Crystal; Space group; Functional; Result
cubic ordered Mg₀.₅Cd₀.₅; Pm3̄m; r²SCAN+rVV10; "total solar absorptance of a smooth, flat surface 14 %; −Re(ε)/Im(ε) at a wavelength of 532 nm 2.17; reflectance (532 nm) 86 %; luminous transmittance in daylight (10 nm film) 17 %; polarised reflectance contrast ΔR at 532 nm 0 points; ω_p,mid/ω_p,max (principal values) 1"
orthorhombic Tl₂PtBrCl₃; Amm2; r²SCAN+rVV10; "density 6.18 g cm⁻³; E_compound − E_competing phases 44 meV per atom; energy of cohesion 3.22 eV per atom"